formula  symmetry  case  functional  remark  surface energy γ [J/m2]  experimental value
ZrPd2Au(100) surface  I4/mmm  film thickness 6.0 Å  SCAN+rVV10  doubtful: it includes the strain energy of another functional's geometry  2.3  -
rhodochrosite (MnCO3)  R-3c  (10-14) surface  r2SCAN  -  0.5  -
Ag5Al(010) surface  Cmmm  film thickness 18.1 Å  HSE06  doubtful: it includes the strain energy of another functional's geometry  0.9  -
cubic PtBi2(210) surface  -  -  r2SCAN  -  0.7  -
SbTe5(10-2) surface  P2/m  -  r²SCAN+rVV10  perhaps lowered by a distortion  0.3  -
sulvanite-type Cu3NbTe4(111) surface  -  -  r²SCAN+rVV10  may be polar  0.7  -
Hf2Ni7(130) surface  C2/m  spin polarization neglected  r2SCAN  -  2.4  -
CsAgCdTeSe  Pnma  (110) surface  r²SCAN+rVV10  perhaps lowered by a distortion  0.4  -
CaIr2SiGe(100) surface  I4mm  film thickness 4.1 Å  r2SCAN  -  1.8  -
ferrite (Fe)  -  (211) surface  r2SCAN  -  2.6  Fe (Im-3m): mean surface energy 1.95 J/m² (in ultra high vacuum or helium)
CaAlTiN3  Cmcm  (152) surface  r2SCAN  perhaps lowered by a distortion  0.9  -
Rb2WO4  C2/m  (001) surface, another cut  r2SCAN  -  0.3  -
CsLiZn3O4  Cm  (20-1) surface  r2SCAN  may be polar  0.4  -
HfZr2Zn3  P4/mmm  (110) surface, 9.3 Å film  SOGGA  doubtful: it includes the strain energy of another functional's geometry  2.0  -
Na3HgBi(11-20) surface  R3m  -  r²SCAN+rVV10  -  0.4  -
V2Mn2C3(10-17) surface  R-3m  -  r2SCAN  -  1.6  -